Computed values

When a self-trapped electron in Ca3SiO (Imma) is calculated with r²SCAN (remark: no self-trapped carrier was found), the trapping energy is 0.00 eV.

When a self-trapped hole in tetragonal BaTe₃ (P4̄2₁m) is calculated with r²SCAN+rVV10 (remark: no self-trapped carrier was found), the trapping energy is 0.00 eV.

When a self-trapped hole in Hf2RuPdBi2 (I-42d) is calculated with r²SCAN (remark: no self-trapped carrier was found), the trapping energy is 0.00 eV.

When a self-trapped electron in orthorhombic Sr₂ZnO₃ (Pnma) is calculated with r²SCAN (remark: no self-trapped carrier was found), the trapping energy is 0.00 eV.

We ran r²SCAN on a self-trapped hole in cubic Hf₃GeO₈ (P4̄3m) and found that its trapping energy is 0.71 eV, its level above valence band is 1.85 eV and its distortion energy is 1.14 eV.

We ran r²SCAN on a self-trapped electron in cubic MgSc₂S₄ (Fd3̄m) (remark: no self-trapped carrier was found) and found that its trapping energy is 0.00 eV.

When a self-trapped electron in MgHgSn2P4 (I-4) is calculated with r²SCAN+rVV10 (remark: no self-trapped carrier was found), the trapping energy is 0.00 eV.

When a self-trapped electron in defect chalcopyrite ZnGa₂Te₄ (I4̄) is calculated with r²SCAN+rVV10 (remark: no self-trapped carrier was found), the trapping energy is 0.00 eV.

We ran r²SCAN on a self-trapped electron in AgZnGaS3 (Cm) (remark: no self-trapped carrier was found) and found that its trapping energy is 0.00 eV.

We ran r²SCAN on a self-trapped electron in monoclinic Ti₃O₃N₂ (Cm) (remark: no self-trapped carrier was found) and found that its trapping energy is 0.00 eV.

When a self-trapped hole in rhombohedral ordered Mg₀.₅Zn₀.₅Se₀.₅S₀.₅ (R3m) is calculated with r²SCAN (remark: no self-trapped carrier was found), the trapping energy is 0.00 eV.

We ran r²SCAN on a self-trapped hole in Ca2BiO2(AsO4) (Cmc21) and found that its trapping energy is 0.53 eV, its level above valence band is 1.24 eV, its distortion energy is 0.71 eV and its hopping barrier is 0.03 eV.

We ran r²SCAN on a self-trapped hole in tetragonal Ag₂BeSiS₄ (I4̄) (remark: no self-trapped carrier was found) and found that its trapping energy is 0.00 eV.

We ran r²SCAN+rVV10 on a self-trapped hole in monoclinic SnPO₃F (P2₁/c) and found that its trapping energy is 0.72 eV, its level above valence band is 2.41 eV, its distortion energy is 1.69 eV and its hopping barrier is 0.41 eV.

When a self-trapped electron in monoclinic Mg₂HfO₄ (C2/m) is calculated with r²SCAN, the trapping energy is 0.19 eV, the level below conduction band is 1.24 eV, the distortion energy is 1.05 eV and the hopping barrier is 0.09 eV.

We ran r²SCAN+rVV10 on a self-trapped hole in Sc2TeS2 (Immm) (remark: no self-trapped carrier was found) and found that its trapping energy is 0.00 eV.

When a self-trapped electron in MgAs4 (P41212) is calculated with r²SCAN (remark: no self-trapped carrier was found), the trapping energy is 0.00 eV.

When a self-trapped hole in AgInW2O8 (P2/c) is calculated with r²SCAN, the trapping energy is 0.45 eV, the level above valence band is 1.02 eV, the distortion energy is 0.57 eV and the hopping barrier is 0.16 eV.

We ran r²SCAN on a self-trapped electron in monoclinic Y₄Al₂O₉ (P2₁/c) (remark: the carrier may be free) and found that its trapping energy is 0.40 eV, its level below conduction band is 1.95 eV and its distortion energy is 1.55 eV.

When a self-trapped electron in monoclinic Ca₃Al₂As₄ (C2/c) is calculated with r²SCAN (remark: no self-trapped carrier was found), the trapping energy is 0.00 eV.

We ran r²SCAN on a self-trapped hole in CaZnSi₂O₆ clinopyroxene and found that its trapping energy is 0.58 eV, its level above valence band is 1.46 eV, its distortion energy is 0.88 eV and its hopping barrier is 0.05 eV.

We ran r²SCAN on a self-trapped hole in orthorhombic CaB₄S₇ (Pmn2₁) and found that its trapping energy is 0.28 eV, its level above valence band is 0.67 eV, its distortion energy is 0.39 eV and its hopping barrier is 0.10 eV.

When a self-trapped hole in zinc-blende InAs (F4̄3m) is calculated with r²SCAN+rVV10 (remark: no self-trapped carrier was found), the trapping energy is 0.00 eV.

We ran r²SCAN+rVV10 on a self-trapped electron in Ag2SnTe2Se (Cmc21) (remark: no self-trapped carrier was found) and found that its trapping energy is 0.00 eV.

We ran r²SCAN on a self-trapped hole in orthorhombic NdPS (Pnma) (remark: no self-trapped carrier was found) and found that its trapping energy is 0.00 eV.

We ran r²SCAN on a self-trapped hole in CdZn4Se4S (Imm2) (remark: no self-trapped carrier was found) and found that its trapping energy is 0.00 eV.

When a self-trapped electron in triclinic C₁₅H₁₈N₂O₂S (P1̄) is calculated with r²SCAN+rVV10, the trapping energy is 0.34 eV, the level below conduction band is 0.74 eV, the distortion energy is 0.40 eV and the hopping barrier is 0.07 eV.

We ran r²SCAN on a self-trapped electron in tetragonal LiCaTmF₆ (P4₂nm) and found that its trapping energy is 1.38 eV and its hopping barrier is 0.79 eV.

When a self-trapped electron in orthorhombic PdF₄ (Fdd2) is calculated with r²SCAN, the trapping energy is 0.21 eV, the level below conduction band is 0.54 eV, the distortion energy is 0.33 eV and the hopping barrier is 0.06 eV.

We ran r²SCAN+rVV10 on a self-trapped hole in orthorhombic GeO (Pca2₁) (remark: no self-trapped carrier was found) and found that its trapping energy is 0.00 eV.

When a self-trapped hole in rhombohedral ordered In₀.₅Al₀.₅As (R3m) is calculated with r²SCAN+rVV10 (remark: no self-trapped carrier was found), the trapping energy is 0.00 eV.

We ran r²SCAN+rVV10 on a self-trapped electron in hexagonal La₃CuSiSe₇ (P6₃) (remark: no self-trapped carrier was found) and found that its trapping energy is 0.00 eV.